BaSrFe4O8 (P-31m), temperature: 300, mass of: Ba, mass: 24.0 | Boltzmann equation in the hybrid HSE06, with Ba's mass set to 24 (remark: without scattering by spins) | HSE06 phonon thermal conductivity in the b direction at 300 K from Boltzmann transport theory with one element's mass artificially altered: 1.78 W/(m K) | HSE06 phonon thermal conductivity in the c direction at 300 K from the Boltzmann transport equation with the mass of one atomic species changed: 1.68 W/(m K)